DFT results

At the r²SCAN level, Ca2CuZn [Amm2] shows a width of the energy window where the principal components of Re ε differ in sign of 0.00 eV, a chroma C* of 4, a lightness index L* of 86, a CIELAB red–green component of -3, a CIE 1976 colour parameter b* of 3 and a plasma energy (minimum over polarisation directions) of 3.66 eV.